- CaH2P2O7 (C2/c, no. 15), p-type transport: r2SCAN + spin-orbit coupling (remark: The holes are so heavy that they may hop rather than move in bands, which the calculation assumes) S (600 K, doping 1e+18 cm⁻³) 824 μV/K, S (600 K, doping 1e+19 cm⁻³) 626 μV/K, S (600 K, doping 1e+20 cm⁻³) 427 μV/K, S (600 K, doping 1e+21 cm⁻³) 229 μV/K
- In4BiAgS8 (R3m, no. 160), electrons as charge carriers: r2SCAN + spin-orbit coupling (remark: The undoped crystal's own electrons and holes change the coefficient by 10 μV/K or more up to 10¹⁹ per cm³ at 600 K and up to 10¹⁹ at 900 K, and the second set's often at heavier doping and lower temperature too. Those values hang on the gap, and on giving electrons and holes the same relaxation time. r2SCAN usually makes a gap too narrow. HSE06 gives these bands a gap of 0.66 eV) S (600 K, doping 1e+18 cm⁻³) -203 μV/K, S (600 K, doping 1e+19 cm⁻³) -192 μV/K, S (600 K, doping 1e+20 cm⁻³) -62 μV/K
- ZnNaAs (P4/nmm, no. 129), p-type transport: r2SCAN + spin-orbit coupling (remark: The undoped crystal's own electrons and holes change the coefficient by 10 μV/K or more up to 10¹⁸ per cm³ at 900 K, and the second set's often at heavier doping and lower temperature too. Those values hang on the gap, and on giving electrons and holes the same relaxation time. r2SCAN usually makes a gap too narrow) S (600 K, doping 1e+18 cm⁻³) 633 μV/K, S (600 K, doping 1e+19 cm⁻³) 437 μV/K, S (600 K, doping 1e+20 cm⁻³) 254 μV/K, S (600 K, doping 1e+21 cm⁻³) 101 μV/K
- PdBa2F6 (Cmce, no. 64), electrons as charge carriers: r2SCAN + spin-orbit coupling (remark: The electrons are so heavy that they may hop rather than move in bands, which the calculation assumes) S (600 K, doping 1e+18 cm⁻³) -808 μV/K, S (600 K, doping 1e+19 cm⁻³) -610 μV/K, S (600 K, doping 1e+20 cm⁻³) -411 μV/K, S (600 K, doping 1e+21 cm⁻³) -206 μV/K
- SrBa2O3 (Immm, no. 71), p-type transport: r2SCAN + spin-orbit coupling S (600 K, doping 1e+18 cm⁻³) 759 μV/K, S (600 K, doping 1e+19 cm⁻³) 561 μV/K, S (600 K, doping 1e+20 cm⁻³) 363 μV/K, S (600 K, doping 1e+21 cm⁻³) 165 μV/K
- BaHI (P4/nmm), holes: HSE06 + spin-orbit coupling S (600 K, doping 1e+18 cm⁻³) 548 μV/K, S (600 K, doping 1e+19 cm⁻³) 352 μV/K, S (600 K, doping 1e+20 cm⁻³) 175 μV/K, S (600 K, doping 1e+21 cm⁻³) 88 μV/K
- RbH2PO2 (Pnma, no. 62), electrons as charge carriers: HSE06 + spin-orbit coupling S (600 K, doping 1e+18 cm⁻³) -677 μV/K, S (600 K, doping 1e+19 cm⁻³) -479 μV/K, S (600 K, doping 1e+20 cm⁻³) -284 μV/K, S (600 K, doping 1e+21 cm⁻³) -110 μV/K
- ZnHg3S4 (P-43m, no. 215), electrons as charge carriers: r2SCAN + spin-orbit coupling (remark: The undoped crystal's own electrons and holes change the coefficient by 10 μV/K or more up to 10¹⁸ per cm³ at 600 K and up to 10¹⁸ at 900 K, and the second set's often at heavier doping and lower temperature too. Those values hang on the gap, and on giving electrons and holes the same relaxation time. r2SCAN usually makes a gap too narrow. HSE06 gives these bands a gap of 1.04 eV) S (600 K, doping 1e+18 cm⁻³) -234 μV/K, S (600 K, doping 1e+19 cm⁻³) -103 μV/K
- Zr2SeS3 (C2/m, no. 12), electrons as charge carriers: r2SCAN + spin-orbit coupling (remark: The undoped crystal's own electrons and holes change the coefficient by 10 μV/K or more up to 10¹⁸ per cm³ at 900 K, and the second set's often at heavier doping and lower temperature too. Those values hang on the gap, and on giving electrons and holes the same relaxation time. r2SCAN usually makes a gap too narrow. HSE06 gives these bands a gap of 1.26 eV) S (600 K, doping 1e+18 cm⁻³) -635 μV/K, S (600 K, doping 1e+19 cm⁻³) -439 μV/K, S (600 K, doping 1e+20 cm⁻³) -247 μV/K, S (600 K, doping 1e+21 cm⁻³) -87 μV/K
- huttonite (ThSiO4), p-type transport: r2SCAN + spin-orbit coupling S (600 K, doping 1e+18 cm⁻³) 727 μV/K, S (600 K, doping 1e+19 cm⁻³) 529 μV/K, S (600 K, doping 1e+20 cm⁻³) 332 μV/K, S (600 K, doping 1e+21 cm⁻³) 149 μV/K
- InCd2CuS4 (I-42m, no. 121), p-type transport: r2SCAN + spin-orbit coupling (remark: The undoped crystal's own electrons and holes change the coefficient by 10 μV/K or more up to 10¹⁸ per cm³ at 600 K and up to 10¹⁹ at 900 K, and the second set's often at heavier doping and lower temperature too. Those values, of which some even have their sign reversed, hang on the gap, and on giving electrons and holes the same relaxation time. r2SCAN usually makes a gap too narrow. HSE06 gives these bands a gap of 1.47 eV) S (600 K, doping 1e+18 cm⁻³) 594 μV/K, S (600 K, doping 1e+19 cm⁻³) 528 μV/K, S (600 K, doping 1e+20 cm⁻³) 336 μV/K, S (600 K, doping 1e+21 cm⁻³) 159 μV/K
- Cu2InAlSeS3 (P1), electrons: r2SCAN + spin-orbit coupling S (600 K, doping 1e+18 cm⁻³) -370 μV/K, S (600 K, doping 1e+19 cm⁻³) -185 μV/K, S (600 K, doping 1e+20 cm⁻³) -62 μV/K
- BaAl4O7 (C2/c), electrons: HSE06 + spin-orbit coupling S (600 K, doping 1e+18 cm⁻³) -474 μV/K, S (600 K, doping 1e+19 cm⁻³) -279 μV/K, S (600 K, doping 1e+20 cm⁻³) -110 μV/K
- β′-MoO3 (P21/c, no. 14), electrons as charge carriers: r2SCAN + spin-orbit coupling S (600 K, doping 1e+18 cm⁻³) -650 μV/K, S (600 K, doping 1e+19 cm⁻³) -452 μV/K, S (600 K, doping 1e+20 cm⁻³) -257 μV/K, S (600 K, doping 1e+21 cm⁻³) -84 μV/K
- CuBiO2 (P21/m, no. 11), electrons as charge carriers: r2SCAN + spin-orbit coupling (remark: The undoped crystal's own electrons and holes change the coefficient by 10 μV/K or more up to 10¹⁸ per cm³ at 900 K, and the second set's often at heavier doping and lower temperature too. Those values hang on the gap, and on giving electrons and holes the same relaxation time. r2SCAN usually makes a gap too narrow. HSE06 gives these bands a gap of 1.75 eV) S (600 K, doping 1e+18 cm⁻³) -493 μV/K, S (600 K, doping 1e+19 cm⁻³) -298 μV/K, S (600 K, doping 1e+20 cm⁻³) -127 μV/K
- BiAg2LaS4 (P2/m, no. 10), electrons as charge carriers: r2SCAN + spin-orbit coupling (remark: The undoped crystal's own electrons and holes change the coefficient by 10 μV/K or more up to 10¹⁹ per cm³ at 900 K, and the second set's often at heavier doping and lower temperature too. Those values hang on the gap, and on giving electrons and holes the same relaxation time. r2SCAN usually makes a gap too narrow. HSE06 gives these bands a gap of 1.05 eV) S (600 K, doping 1e+18 cm⁻³) -556 μV/K, S (600 K, doping 1e+19 cm⁻³) -364 μV/K, S (600 K, doping 1e+20 cm⁻³) -184 μV/K, S (600 K, doping 1e+21 cm⁻³) -54 μV/K
- Nb2Li6O7 (P-1, no. 2), p-type transport: HSE06 + spin-orbit coupling S (600 K, doping 1e+18 cm⁻³) 732 μV/K, S (600 K, doping 1e+19 cm⁻³) 534 μV/K, S (600 K, doping 1e+20 cm⁻³) 336 μV/K, S (600 K, doping 1e+21 cm⁻³) 143 μV/K
- K6Si2O7 (P21/c, no. 14), p-type transport: HSE06 + spin-orbit coupling (remark: The holes are so heavy that they may hop rather than move in bands, which the calculation assumes) S (600 K, doping 1e+18 cm⁻³) 799 μV/K, S (600 K, doping 1e+19 cm⁻³) 600 μV/K, S (600 K, doping 1e+20 cm⁻³) 402 μV/K, S (600 K, doping 1e+21 cm⁻³) 201 μV/K
- PdSiSe3 (C2/m), holes: r2SCAN + spin-orbit coupling (remark: The undoped crystal's own electrons and holes change the coefficient by 10 μV/K or more up to 10¹⁸ per cm³ at 900 K, and the second set's often at heavier doping and lower temperature too. Those values hang on the gap, and on giving electrons and holes the same relaxation time. r2SCAN usually makes a gap too narrow) S (600 K, doping 1e+18 cm⁻³) 736 μV/K, S (600 K, doping 1e+19 cm⁻³) 538 μV/K, S (600 K, doping 1e+20 cm⁻³) 344 μV/K, S (600 K, doping 1e+21 cm⁻³) 171 μV/K
- Zn2Ca2As3 (C2/m, no. 12), electrons as charge carriers: HSE06 + spin-orbit coupling S (600 K, doping 1e+18 cm⁻³) -541 μV/K, S (600 K, doping 1e+19 cm⁻³) -346 μV/K, S (600 K, doping 1e+20 cm⁻³) -164 μV/K, S (600 K, doping 1e+21 cm⁻³) -32 μV/K
- gamma-Zn3P2O8, p-type transport: HSE06 + spin-orbit coupling S (600 K, doping 1e+18 cm⁻³) 737 μV/K, S (600 K, doping 1e+19 cm⁻³) 539 μV/K, S (600 K, doping 1e+20 cm⁻³) 342 μV/K, S (600 K, doping 1e+21 cm⁻³) 158 μV/K
- MoSBr (F-43m), holes: r2SCAN + spin-orbit coupling (remark: The undoped crystal's own electrons and holes change the coefficient by 10 μV/K or more up to 10¹⁸ per cm³ at 600 K and up to 10²⁰ at 900 K, and the second set's often at heavier doping and lower temperature too. Those values, of which some even have their sign reversed, hang on the gap, and on giving electrons and holes the same relaxation time. r2SCAN usually makes a gap too narrow. HSE06 gives these bands a gap of 1.72 eV; The holes are so heavy that they may hop rather than move in bands, which the calculation assumes) S (600 K, doping 1e+18 cm⁻³) 752 μV/K, S (600 K, doping 1e+19 cm⁻³) 609 μV/K, S (600 K, doping 1e+20 cm⁻³) 411 μV/K, S (600 K, doping 1e+21 cm⁻³) 212 μV/K
- ScSbS3 (P21/m, no. 11), electrons as charge carriers: HSE06 + spin-orbit coupling S (600 K, doping 1e+18 cm⁻³) -591 μV/K, S (600 K, doping 1e+19 cm⁻³) -393 μV/K, S (600 K, doping 1e+20 cm⁻³) -201 μV/K, S (600 K, doping 1e+21 cm⁻³) -51 μV/K
- Mo2Ta2O11 (R-3m, no. 166), p-type transport: r2SCAN + spin-orbit coupling S (600 K, doping 1e+18 cm⁻³) 832 μV/K, S (600 K, doping 1e+19 cm⁻³) 634 μV/K, S (600 K, doping 1e+20 cm⁻³) 435 μV/K, S (600 K, doping 1e+21 cm⁻³) 235 μV/K